Calculated properties

| Formula | Space group | Case | Theory | Result |
|---|---|---|---|---|
| trigonal Sc4Al2N3 | P-3m1, trigonal | (01-15) face | r²SCAN | WF 3.08 eV |
| antifluorite K2ReCl6 | - | - | HSE06 | theoretical VBM–CBM gap 2.72 eV |